Simulation summary

an optimally tuned hybrid (PBE-based, with a spin-orbit correction) predicts that O12Si3W2 (space group P1) has a calculated smallest vertical gap minus fundamental gap at the optimally tuned hybrid level of 0.01 eV.